Computed values

Pb₂Sn₄S₃Se₃ (P2/m) by MACE-MPA-0 (machine-learned potential) → cell volume V (12 atoms) 327.5 Å³
Mg₅CdS₆ (C2/m) by PET-OMAD-S (machine-learned potential) → volume of the unit cell 427.7 Å³, number of atoms in the cell 24
K₂LiMnH₆ (P3̄m1) by MS-B86bl → unit cell volume 144.7 Å³, number of formula units Z 1
BiSiAsO₆ (P312) by DFT (r2SCAN) → volume of the conventional unit cell 101.2 Å³, number of formula units Z 1
P2TeSBr4 (P1) by r2SCAN+D4 → cell volume (Z = 1) 272.8 Å³
rutile ZnF2 (P42/mnm) by vdW-DF2 → volume of the conventional unit cell (6 atoms) 75.60 Å³, volume per atom 12.60 Å³
Ba₃SrCd₄Sb₄Br₄ (Pm) by PET-MAD-S 1.6 (machine-learned potential) → cell volume V (16 atoms) 550.5 Å³, volume per atom 34.41 Å³
Bi4InTe7 (P-3m1) by r2SCAN+rVV10 → cell volume 408.4 Å³, number of formula units Z 1, volume per atom 34.03 Å³
Zr2VRh (P4/mmm) by DFT (r2SCAN) → conventional cell volume (Z = 1) 73.12 Å³
W4GeSi7 (P4mm) by r2SCAN+SOC → unit cell volume 163.3 Å³, number of formula units Z 1
HfTiSi₄ (C2/m) by DFT (r2SCAN) → volume of the conventional unit cell 365.6 Å³, number of formula units Z 4
UMn₂Ge₂ (I4/mmm) by DFT (r2SCAN) → volume of the unit cell 182.5 Å³, number of formula units Z 2, volume per atom 18.25 Å³
hcp Ag by EAM (force field) → volume of the conventional unit cell (2 atoms) 33.99 Å³, volume per atom 17.00 Å³
Pb₆S₂SeTe₃ (C2/m) by PET-MAD-S 1.6 (machine-learned potential) → volume of the unit cell (24 atoms) 751.2 Å³, volume per atom 31.30 Å³
W₂OsBe₃ (P6₃/mmc) by DFT-PBE → volume of the unit cell (Z = 2) 141.8 Å³
AlAuOSe (Cmme) by DFT-PBEsol → unit cell volume 250.6 Å³, number of atoms in the cell 16
Ir₁₆GaSi₁₅ (Cm) by DFT (r2SCAN) → cell volume 904.3 Å³, number of formula units Z 2
CaLaMg₂Au₃Te₂ (P4/nmm) by DFT (r2SCAN) → unit cell volume (Z = 2) 467.3 Å³, volume per atom 25.96 Å³
AlGeTe3 (P-3m1) by r2SCAN+D4 → unit-cell volume (Z = 2) 306.4 Å³
Sr₂₃PbHf₄O₃₂ (Cmmm) by DFT (r2SCAN) → unit cell volume (Z = 2) 2083 Å³
AuCu₃Sn₄ (C2/m) by PET-OMat-S (machine-learned potential) → volume of the unit cell 329.8 Å³, number of atoms in the cell 16
Mg4Ta2Pd3Ir3 (P4/mmm) by hybrid DFT (HSE06) → unit-cell volume (Z = 1) 185.6 Å³
HgAl₂Se₂ (P3̄m1) by r2SCAN+rVV10 → volume of the unit cell (5 atoms) 129.7 Å³
BaAu₂Si (Pmmn) by DFT (r2SCAN) → cell volume 201.7 Å³, number of atoms in the cell 8
Co2SiO4 (Pnma) by revPBE → cell volume V 307.4 Å³, number of atoms in the cell 28, volume per atom 10.98 Å³
YAu₃Zn₂ (Pnma) by DFT (r2SCAN) → unit-cell volume (Z = 4) 470.4 Å³, volume per atom 19.60 Å³
orthorhombic Ag₂SO₄ (Fddd) by DFT (r2SCAN) → volume of the unit cell (Z = 8) 763.6 Å³
K2Pt3Te4 (Fmmm) by DFT (LDA) (remark: doubtful: it relaxed to a cell whose proportions differ from the given one's by over 8%) → volume of the conventional unit cell (Z = 4) 981.3 Å³
NdPt2Ge2 (I4/mmm) by DFT (r2SCAN) → volume of the conventional unit cell (10 atoms) 191.0 Å³, volume per atom 19.10 Å³
CuInGa4S8 (P-42m) by SG4 → unit cell volume (Z = 1) 288.9 Å³
ZrO₂ (P4₂/nmc) by PET-OMat-S+D3(BJ) (machine-learned potential) → unit cell volume (Z = 2) 67.85 Å³
Cd₂AuAg₆Zn₃ (C2/m) by hybrid DFT (HSE06) → unit cell volume 418.5 Å³, number of atoms in the cell 24, volume per atom 17.44 Å³